Simulation summary

| formula | symmetry | case | theory | result |
|---|---|---|---|---|
| TiIrAuZn | #99 | - | r²SCAN | plasma frequency 4.55 eV; rms Fermi velocity 4.99 ×10⁵ m/s; resistivity times mean free path 12.9 ×10⁻¹⁶ Ω m²; lowest plasma frequency 4.43 eV; highest plasma frequency 4.60 eV; resistivity times mean free path along best axis 11.6 ×10⁻¹⁶ Ω m² |
| FePdF6 | #148 | - | r2SCAN+U and HSE06 | highest polar longitudinal frequency 646 cm-1 |
| C8H4F3NO3 | #62 | - | r2SCAN+rVV10 | electron mass (along b) 2.9 m_e; electron mass (along a) 5.6 m_e; electron mass (along c) 5.7 m_e |
| Sc3Mg12Ag | P4/mmm | - | r²SCAN | elastic constant (C11) 60.8 GPa; elastic constant (C12) 38.4 GPa; elastic constant (C13) 41.1 GPa; elastic constant (C33) 55.3 GPa; elastic constant (C44) 46.2 GPa; elastic constant (C66) 38.3 GPa |
| Sn3Se2S2 | #12 | - | r2SCAN+rVV10 | elastic constant (C46) -3.8 GPa |
| Cu3ZnCr8Se16 | #160 | at T = 300 K | r²SCAN | median free path (heat carriers) 98 nm; median speed (heat carriers) 2.3 km/s; median lifetime (heat carriers) 33 ps |
| Ti3GaCN | #164 | - | r²SCAN | states at the Fermi level per eV per atom of its element (Ti 3d) 0.74; states at the Fermi level per eV per atom of its element (Ga 4s) 0.015; states at the Fermi level per eV per atom of its element (Ga 4p) 0.15; states at the Fermi level per eV per atom of its element (C 2p) 0.037; states at the Fermi level per eV per atom of its element (N 2p) 0.091 |
| Ba3Ta2O8 | #166 | p-type transport | HSE06 + SOC | Seebeck coefficient at 300 K (doping 1e+18 per cm³) 781 μV/K; Seebeck coefficient at 300 K (doping 1e+19 per cm³) 582 μV/K; Seebeck coefficient at 300 K (doping 1e+20 per cm³) 384 μV/K; Seebeck coefficient at 300 K (doping 1e+21 per cm³) 189 μV/K |
| SrZr(BO3)2 | #148 | at T = 600 K | r²SCAN | lattice thermal conductivity 2.5 W/(m K); isotopically pure lattice thermal conductivity 2.5 W/(m K); lattice thermal conductivity in 100 nm grains 2.2 W/(m K); lattice thermal diffusivity 0.85 mm²/s; isochoric heat capacity 2.88 MJ/(m³ K); heat capacity weighted anharmonic linewidth percent of frequency 4.8 |
| W4MnSi2 | I4/mcm | - | r²SCAN | net magnetic moment 0.00 μB per atom |
| RbLaPtO3 | #12 | - | r²SCAN | nearest neighbours (Pt–O) 2.01 Å; nearest neighbours (La–O) 2.39 Å; nearest neighbours (Rb–O) 2.82 Å |
| CuZn2P2O8 | #2 | - | HSE06 | largest spin moment on one atom 0.756 μB |
| Ti4C3 | #166 | - | r²SCAN | unscreened plasma energy of free electrons 2.87 eV; least unscreened plasma energy over polarisations 2.38 eV; lowest plasmon 12.40 eV; sunlight absorbed by an opaque piece 49 %; daylight through a 10 nm film 27 %; width of hyperbolic range 0.00 eV |
| NaBS4O14 | #14 | - | r²SCAN | mean Bader basin volume (Na) 8.8 Å³; mean Bader basin volume (B) 1.2 Å³; mean Bader basin volume (S) 3.9 Å³; mean Bader basin volume (O) 16.8 Å³ |
| Sb | #44 | - | r2SCAN+rVV10 | states at Fermi level with spin-orbit coupling 0.19 per eV per atom |
| CaLuCuSe3 | #63 | - | HSE06 | theoretical least direct gap 2.17 eV; theoretical band gap with spin-orbit coupling 1.83 eV |